DFT results

Crystal	Space group	Case	experiment	Method	Result
Zr3Fe	C2/m	-	-	DFT (r2SCAN)	energy above the convex hull 77 meV/atom; E_coh 5.43 eV atom⁻¹; total DOS at the Fermi energy 0.96 per eV per atom; unrenormalized Sommerfeld coefficient γ0 9.00 mJ/(mol K²); density 6.77 g/cm3
tetragonal SrRuO3	No. 140	at 4.5 GPa	SrRuO3 (Pnma) at ambient pressure: Sommerfeld coefficient 33 mJ/(mol K²)	PBEsol+DMFT	coefficient of the T-linear term in the electronic heat capacity 36.865 mJ/(mol K²)
B2 MnZn	No. 221	-	-	DFT (r2SCAN)	energy above the convex hull 0.0 meV/atom; E_coh 2.46 eV atom⁻¹; total DOS at the Fermi energy 0.38 per eV per atom; unrenormalized Sommerfeld coefficient γ0 1.76 mJ/(mol K²); density 7.09 g/cm3
cubic Ba2GaNbO6	No. 225	-	-	DFT (r2SCAN)	mean coefficient of linear thermal expansion at T = 300 K 9.138 10⁻⁶/K; mode-averaged Grüneisen parameter at T = 300 K 1.813; Cp at 300 K 205.9 J/(mol K); standard entropy at 298.15 K 217.0 J/(mol K)
Nb12IrIn3	Pmmm	-	-	DFT (r2SCAN)	energy above the convex hull 17 meV/atom; E_coh 5.89 eV atom⁻¹; total DOS at the Fermi energy 0.94 per eV per atom; unrenormalized Sommerfeld coefficient γ0 35.4 mJ/(mol K²); density 9.39 g/cm3; E_form (SOC) -0.173 eV atom⁻¹
cubic ScAu2Al	No. 225	-	-	DFT (r2SCAN)	CV,m at 50 K 46.8 J/(mol K); CV,m at 100 K 72.0 J/(mol K); CV,m at 200 K 90.4 J/(mol K); CV,m at 298 K 95.2 J/(mol K); CV,m at 600 K 98.8 J/(mol K); CV,m at 1000 K 99.2 J/(mol K)
tetragonal Au5InTe	No. 123	-	-	DFT (r2SCAN)	energy above the convex hull 132 meV/atom; E_coh 3.12 eV atom⁻¹; total DOS at the Fermi energy 0.34 per eV per atom; unrenormalized Sommerfeld coefficient γ0 5.67 mJ/(mol K²); density 14.08 g/cm3; E_form (SOC) 0.002 eV atom⁻¹
monoclinic Sr2AgAuO4	No. 12	-	-	DFT (r2SCAN)	CV,m at 50 K 49.6 J/(mol K); CV,m at 100 K 94.4 J/(mol K); CV,m at 200 K 147.2 J/(mol K); CV,m at 298 K 170.4 J/(mol K); CV,m at 600 K 191.2 J/(mol K); CV,m at 1000 K 196.8 J/(mol K)
Hf2MoIn	Fm-3m	double counting: fixed, bands: pbesol, kelvin: 600	-	PBEsol+DMFT at 600 K with a fixed double counting	proportion of states on the magnetic ions at the poorer edge of the DMFT band gap, defined as 0 if the gap is absent or set by a broad band 0.00 %; electronic heat capacity coefficient by DMFT 5.32 mJ/(mol K²)
V6CoRu5	Immm	-	-	DFT (r2SCAN)	energy above the convex hull 27 meV/atom; E_coh 5.64 eV atom⁻¹; total DOS at the Fermi energy 0.93 per eV per atom; unrenormalized Sommerfeld coefficient γ0 26.2 mJ/(mol K²); density 9.10 g/cm3
B3AsO6	C2	-	-	DFT (r2SCAN)	CV,m at 50 K 21 J/(mol K); CV,m at 100 K 51 J/(mol K); CV,m at 200 K 100 J/(mol K); CV,m at 298 K 137 J/(mol K); CV,m at 600 K 200 J/(mol K); CV,m at 1000 K 228 J/(mol K)
trigonal Cs3CaCr2Br9	No. 164	-	-	r2SCAN+U+rVV10	energy above the convex hull 29 meV/atom; total DOS at the Fermi energy 0.08 per eV per atom; unrenormalized Sommerfeld coefficient γ0 2.7 mJ/(mol K²); density 4.40 g/cm3
trigonal Sc3Ni8Sn	No. 156	-	-	DFT (r2SCAN)	energy above the convex hull 23 meV/atom; E_coh 4.80 eV atom⁻¹; total DOS at the Fermi energy 0.66 per eV per atom; unrenormalized Sommerfeld coefficient γ0 18.6 mJ/(mol K²); density 7.46 g/cm3; E_form (SOC) -0.424 eV atom⁻¹
cubic RhSi2	No. 225	-	-	PET-OMAD-S (machine-learned potential)	mean coefficient of linear thermal expansion at T = 300 K 7.241 10⁻⁶/K; mode-averaged Grüneisen parameter at T = 300 K 1.468; Cp at 300 K 66.42 J/(mol K); standard entropy at 298.15 K 74.10 J/(mol K)
HfRhPtAu	I-4m2	-	-	DFT (r2SCAN)	energy above the convex hull 53 meV/atom; E_coh 6.03 eV atom⁻¹; total DOS at the Fermi energy 0.38 per eV per atom; unrenormalized Sommerfeld coefficient γ0 3.56 mJ/(mol K²); density 17.09 g/cm3; E_form (SOC) -0.809 eV atom⁻¹
orthorhombic YScAg4	No. 65	-	-	DFT (r2SCAN)	energy above the convex hull 13 meV/atom; E_coh 3.56 eV atom⁻¹; total DOS at the Fermi energy 0.37 per eV per atom; unrenormalized Sommerfeld coefficient γ0 5.28 mJ/(mol K²); density 7.86 g/cm3
rhombohedral Tb7MnBr12	No. 148	-	-	r2SCAN+rVV10	CV,m at 50 K 252 J/(mol K); CV,m at 100 K 402 J/(mol K); CV,m at 200 K 470 J/(mol K); CV,m at 298 K 486 J/(mol K); CV,m at 600 K 496 J/(mol K); CV,m at 1000 K 498 J/(mol K)
monoclinic MgSi3	No. 11	-	-	PET-MAD, harmonic, on a structure that the potential relaxed and DFT didn't	MLIP ratio of the top to the bottom of the first phonon gap (1 if gapless) 1; ZPE (MLIP) 54.7 meV/atom; S_vib (298 K, MLIP) 84.4 J/(mol K)
RhCo	-	(110)-oriented slab, approximately 9 Å thick, {100} in cubic notation, with aluminum replacing the outermost cobalt	-	PBEsol+DMFT	coefficient of the T-linear term in the electronic heat capacity 14.956 mJ/(mol K²)
Ta2PtPd	Cmmm	+1% biaxial strain in the (001) plane	-	PBEsol+DMFT	coefficient of the T-linear term in the electronic heat capacity 6.624 mJ/(mol K²)
Ir2Cu3	R-3m	-	-	DFT (r2SCAN)	energy above the convex hull 66 meV/atom; E_coh 5.12 eV atom⁻¹; total DOS at the Fermi energy 0.60 per eV per atom; unrenormalized Sommerfeld coefficient γ0 7.05 mJ/(mol K²); density 14.85 g/cm3; E_form (SOC) 0.062 eV atom⁻¹
tetragonal ordered Cd0.25Zn0.75Se	No. 115	-	-	r2SCAN+rVV10	CV,m at 50 K 17.8 J/(mol K); CV,m at 100 K 34.0 J/(mol K); CV,m at 200 K 44.8 J/(mol K); CV,m at 298 K 47.4 J/(mol K); CV,m at 600 K 49.2 J/(mol K); CV,m at 1000 K 49.6 J/(mol K)
AsTe	P-1	-	-	r2SCAN+rVV10	energy above the convex hull 85 meV/atom; E_coh 2.70 eV atom⁻¹; total DOS at the Fermi energy 0.012 per eV per atom; unrenormalized Sommerfeld coefficient γ0 0.06 mJ/(mol K²); density 5.39 g/cm3; E_form (SOC) 0.080 eV atom⁻¹
Ce2PICl	P3m1	-	-	r2SCAN+rVV10	energy above the convex hull 0.0 meV/atom; E_coh 4.97 eV atom⁻¹; total DOS at the Fermi energy 0.43 per eV per atom; unrenormalized Sommerfeld coefficient γ0 5.10 mJ/(mol K²); density 5.09 g/cm3; E_form (SOC) -1.958 eV atom⁻¹
tetragonal Ni9GaSb2	No. 123	-	-	DFT (r2SCAN)	energy above the convex hull 13 meV/atom; E_coh 4.31 eV atom⁻¹; total DOS at the Fermi energy 0.38 per eV per atom; unrenormalized Sommerfeld coefficient γ0 10.7 mJ/(mol K²); density 9.67 g/cm3; E_form (SOC) -0.162 eV atom⁻¹
trigonal FeGaTeO6	No. 163	-	-	r2SCAN, quasi-harmonic to first order, at constant pressure, with the electrons' part, if any	heat capacity at constant pressure at 300 K (r2SCAN) 166.5 J/(mol K)
rhombohedral TaVC2	No. 166	-	-	DFT (r2SCAN)	energy above the convex hull 62 meV/atom; total DOS at the Fermi energy 0.35 per eV per atom; unrenormalized Sommerfeld coefficient γ0 3.32 mJ/(mol K²); density 10.49 g/cm3; E_form (SOC) -0.582 eV atom⁻¹
tetragonal TaNi12Ge3	No. 123	-	-	DFT (r2SCAN)	energy above the convex hull 0.0 meV/atom; E_coh 4.98 eV atom⁻¹; total DOS at the Fermi energy 0.22 per eV per atom; unrenormalized Sommerfeld coefficient γ0 8.2 mJ/(mol K²); density 10.15 g/cm3; E_form (SOC) -0.270 eV atom⁻¹
La5As4Se	I4/mmm	-	-	r2SCAN+rVV10	energy above the convex hull 12 meV/atom; E_coh 5.56 eV atom⁻¹; total DOS at the Fermi energy 0.22 per eV per atom; unrenormalized Sommerfeld coefficient γ0 5.1 mJ/(mol K²); density 6.11 g/cm3
tetragonal Zr3C2N	No. 139	-	-	DFT (r2SCAN)	lowest zone-center optical phonon frequency (negative if imaginary) 183.9 cm-1; mean coefficient of linear thermal expansion at T = 300 K 5.838 10⁻⁶/K; mode-averaged Grüneisen parameter at T = 300 K 1.695; Cp at 300 K 116.64 J/(mol K); standard entropy at 298.15 K 106.98 J/(mol K)
monoclinic Y2FeRu3As2P2	No. 5	-	-	PBEsol+DMFT	coefficient of the T-linear term in the electronic heat capacity 12.33 mJ/(mol K²)
orthorhombic Y5AlGe5	No. 63	-	-	DFT (r2SCAN)	energy above the convex hull 5 meV/atom; E_coh 4.87 eV atom⁻¹; total DOS at the Fermi energy 0.45 per eV per atom; unrenormalized Sommerfeld coefficient γ0 11.7 mJ/(mol K²); density 5.70 g/cm3